Simulation summary

1. erbium magnesium silicide (Er4Mg3Si2) (P2/m): r2SCAN volume of the unit cell 866.5 Å³, number of formula units Z 4, volume per atom 24.07 Å³
2. Ba2InO3Cl (P4/nmm): r2SCAN unit cell volume (14 atoms) 270.6 Å³, volume per atom 19.33 Å³
3. 12R-PbI2 (R-3m): r²SCAN+rVV10 unit-cell volume (hexagonal axes) 763.6 Å³, number of atoms in the cell 18
4. CuZn6AlTe2S6 (Cm): r2SCAN cell volume 681.6 Å³, number of atoms in the cell 32
5. aluminum hafnium nitride (AlHf23N12) (Pmm2): PBEsol conventional cell volume 538.9 Å³, number of formula units Z 1
6. intermetallic Ga2RuIr (Fm-3m): MACE-MPA-0 (machine-learned potential) cell volume V (Z = 4) 224.7 Å³
7. A15 Nb3Au: HSEsol cell volume (8 atoms) 137.7 Å³
8. SnP4S7 (P-3m1): rev-vdW-DF2 unit cell volume 222.1 Å³, number of formula units Z 1, volume per atom 18.51 Å³
9. magnesium molybdenum nitride (MgMoN2) (P6_3/mmc): PBEsol volume of the unit cell (8 atoms) 76.46 Å³
10. intermetallic LaPdCo4 (Cmmm): MACE-MPA-0 (machine-learned potential) volume of the conventional unit cell 187.4 Å³, number of atoms in the cell 12
11. intermetallic La4PtCu3 (Pmm2): vdW-DF2 unit cell volume (8 atoms) 222.8 Å³
12. AgInSn (F-43m): PET-OMAD-S (machine-learned potential) unit-cell volume 302.9 Å³, number of atoms in the cell 12